Calculations on AlCuAg$_2$S$_4$ (space group I-4) with PBEsol yield an atomic volume of 20.0 Å3/atom.

With r2SCAN, we obtain for Pd$_5$La (space group P6/mmm) a main component V$_{zz}$ of the EFG tensor at La of 10.2 ×10²¹ V/m², an electric field gradient asymmetry η at the lanthanum nucleus of 0.00, a La NQCC (absolute value) of 51.0 MHz and a highest La NQR frequency of 10.9 MHz.

With PET-OMAD-S (machine-learned potential), we obtain for Be$_2$Hg$_2$MgSe$_5$ (space group I-4m2) a Hill-averaged shear modulus G$_H$ of 18.37 GPa, a Young's modulus E in the Hill approximation of 49.86 GPa, an elastic stiffness constant C$_{11}$ of 89.79 GPa, an elastic stiffness constant C$_{12}$ of 30.60 GPa, an elastic stiffness constant C$_{13}$ of 49.71 GPa and an elastic stiffness constant C$_{33}$ of 87.62 GPa.

Calculations on octalithium silicate (space group P6$_3$cm) (calculated at 300 K) with r2SCAN yield a κ$_L$ along a in a single 100 nm grain of 6.5 W/m·K, a lattice thermal conductivity along the b axis within a single 100 nm grain of 6.5 W/m·K and a κ$_L$ ∥ c (within one 100 nm grain) of 5.4 W/m·K.